According to r2SCAN+rVV10, Sr₅As₄ (space group No. 64) has a modulus of rigidity of 26.0 GPa, a modulus of elasticity of 65.1 GPa, a ν of 0.25, a D_calc of 4.61 g/cm3, an incompressibility K of 43.5 GPa and a universal anisotropy index A^U of 0.51.
According to r2SCAN, Sc₇O₂N₅ (space group No. 71) has a modulus of rigidity of 159 GPa and a modulus of elasticity of 380 GPa.